DFT results

We ran r²SCAN+rVV10 on CsNO3 [Pmmn] and found that its unit cell volume (10 atoms) is 167.5 Å³ and its volume per atom is 16.75 Å³.